Simulation summary

* Zr3VO (Pm-3m): DFT (PBEsol) volume of the unit cell (5 atoms) 84.47 Å³, volume per atom 16.89 Å³
* InGa2P3 (I-4m2): GFN1-xTB (tight binding) volume of the conventional unit cell 281.2 Å³, number of formula units Z 2, volume per atom 23.43 Å³
* LaAgSi2 (Cmcm): r2SCAN meta-GGA volume of the unit cell 327.5 Å³, number of formula units Z 4
* Ba2Ca3InAl5 (P-6m2): r2SCAN meta-GGA unit-cell volume (Z = 1) 311.4 Å³, volume per atom 28.31 Å³